Calculated properties

Compound & Symmetry & Method & Remark & Result \\
\hline
cubic K$_4$GeSe$_4$ & P$\bar{4}$3n, no. 218 & r²SCAN+rVV10 & - & net moment 0.00 μB/formula unit \\
tetragonal HgPdF$_4$ & I4/mcm, no. 140 & r²SCAN+rVV10 & - & net moment 0.00 μB per formula unit \\
LaAgSb2 & P4/nmm & r²SCAN+rVV10 & - & total magnetic moment per formula unit 0.00 μB \\
rhombohedral AlIrSe$_3$ & R$\bar{3}$, no. 148 & r²SCAN+rVV10 & - & total magnetic moment per formula unit 0.00 μB \\
InCrTe2 & R-3m & r²SCAN+rVV10 & - & total spin moment 0.00 μB/formula unit \\
monoclinic KCuS$_4$ & C2/c, no. 15 & HSE & - & net moment 0.00 μB per formula unit \\
cubic MnCoNiGe & F$\bar{4}$3m, no. 216 & GGA-PBEsol & - & magnetic moment 4.6 μB/formula unit \\
tetragonal Nd$_2$CoAl$_4$Ge$_2$ & I4/mmm, no. 139 & r²SCAN & 4f moments left out & total spin moment per formula unit 0.00 μB \\
UCu$_2$Ba$_2$S$_5$ & C2/m & r²SCAN & - & net moment 2.0 μB/formula unit \\
GdZnPb & P63/mmc & GGA-PBE & another spin order may be lower & magnetic moment 7.19 μB/formula unit \\
orthorhombic Ti$_2$O$_3$F & Amm2, no. 38 & r²SCANh & - & total magnetic moment 0.00 μB/formula unit \\
Mn4Fe2GaGe & Pmmm & GGA-PBEsol & another spin order may be lower & net moment 11.32 μB per formula unit \\
tetragonal Ti$_2$TcFe & P4/mmm, no. 123 & r²SCAN & - & magnetic moment 0.81 μB per formula unit \\
tetragonal YNi$_4$Be$_4$ & I4/mmm, no. 139 & r²SCAN & - & net magnetic moment 0.00 μB per formula unit \\
A15 Ti3Hg & Pm-3n & r²SCAN & - & total spin moment 0.00 μB per formula unit \\
AlB2-type chromium diboride & P6/mmm, no. 191 & GGA-PBEsol & other calculations of this phase find no net moment & total spin moment per formula unit 0.66 μB \\
orthorhombic ZrSn$_3$O$_8$ & Immm, no. 71 & r²SCAN & - & total magnetic moment per formula unit 0.00 μB \\
trigonal CuAl$_3$Se & P$\bar{3}$m1, no. 164 & r²SCAN & - & magnetic moment 0.00 μB/formula unit \\
tetragonal RuPdPt$_7$Pb & I4/mmm, no. 139 & r²SCAN & - & total magnetic moment 0.00 μB/formula unit \\
TiPdPb & I-4c2 & r²SCAN & - & magnetic moment 0.00 μB per formula unit \\
rhombohedral cesium hexafluoroosmate(V) & R$\bar{3}$, no. 148 & r²SCAN+D3(BJ)-ATM & other calculations of this phase find no net moment & magnetic moment per formula unit 3.00 μB \\
orthorhombic CsPrHgTe$_3$ & Cmcm, no. 63 & r²SCAN+rVV10 & 4f moments left out & total magnetic moment 0.00 μB/formula unit \\
monoclinic Ag$_2$CrF$_6$ & C2/m, no. 12 & r²SCAN+U & the magnetic order is undecided & total spin moment 2.00 μB per formula unit \\
orthorhombic VSnO$_4$ & Pmn2$_1$, no. 31 & TM & another spin order may be lower & total magnetic moment per formula unit 1.00 μB \\